compound & space group & case & theory & surface ionization energy [eV] \\
\hline
FeBaF$_{4}$ & Cmc2$_{1}$ & (010) slab & r²SCAN+rVV10 & 3.69 \\